GeMn6Zn in #187 by DFT (r2SCAN) → volume of the unit cell (Z = 1) 116.9 Å³
Ba2Mg2SSe3 in #25 by PET-MAD-S 1.6 (machine-learned potential) → volume of the conventional unit cell 223.5 Å³, number of formula units Z 1
AlAuB4 in P6/mmm by DFT (r2SCAN) → unit cell volume (Z = 1) 57.24 Å³
Ni2Pd3 in #166 by DFT (PBEsol) → volume of the unit cell (hexagonal axes, Z = 3) 196.6 Å³, volume per atom 13.11 Å³
Mg3S2Se2Zn in #156 by LAK → unit cell volume (8 atoms) 191.4 Å³
perovskite-type NbO3Rb in #38 by r²SCAN+rVV10 → conventional cell volume 135.4 Å³, number of formula units Z 2
Al2As4Ga2InP in #8 by PET-OMAD-S (machine-learned potential) → volume of the conventional unit cell (20 atoms) 465.1 Å³
SiS2 in Pna21 by PET-OMAD-S (machine-learned potential) → cell volume V (12 atoms) 258.8 Å³
Be3Nb2S6 in #6 by DFT (r2SCAN) → unit cell volume (Z = 1) 176.4 Å³
MgO6Si2Zn in #8 by MACE-MPA-0 (machine-learned potential) → unit cell volume 202.0 Å³, number of formula units Z 2
Ba2Bi2O2Te3 in #12 by DFT (PBEsol) → unit-cell volume 527.8 Å³, number of atoms in the cell 18
C8Cl2F2Mo2NO2 in #38 by r²SCAN+rVV10 → unit cell volume 882.6 Å³, number of formula units Z 4
monoclinic InS2Tl by r²SCAN+rVV10 → unit cell volume (Z = 16) 1727 Å³, volume per atom 26.98 Å³
LiRhS2 in P-3m1 by DFT (r2SCAN) → conventional cell volume 63.00 Å³, number of formula units Z 1
AgCsH2 in #167 by DFT (r2SCAN) → unit cell volume (hexagonal axes, Z = 18) 1704 Å³
Bi2GaIn in #115 by DFT (PBEsol) → unit cell volume 138.4 Å³, number of atoms in the cell 4, volume per atom 34.61 Å³
CsKCd2Sb2 in P-3m1 by PET-MAD-S 1.6 (machine-learned potential) → unit cell volume (6 atoms) 225.4 Å³
Mo3NiW2 in #8 by r²SCAN+rVV10 → unit cell volume 180.0 Å³, number of formula units Z 2
AgPt5 in #123 by MACE-MPA-0 (machine-learned potential) → cell volume (6 atoms) 95.96 Å³
AsBiSc2 in #166 by optB88-vdW → unit cell volume (hexagonal axes, Z = 3) 285.7 Å³, volume per atom 23.81 Å³
Ge2MnRuY in #119 by MACE-MPA-0 (machine-learned potential) → unit cell volume 175.2 Å³, number of atoms in the cell 10
BaH2 in Pnma by DFT (r2SCAN) → unit cell volume 221.1 Å³, number of formula units Z 4
GeTa2V3 in #194 by DFT (r2SCAN) → unit cell volume 179.0 Å³, number of formula units Z 2
MnPd2Pt in #123 by revTPSS → volume of the unit cell (Z = 1) 57.70 Å³, volume per atom 14.43 Å³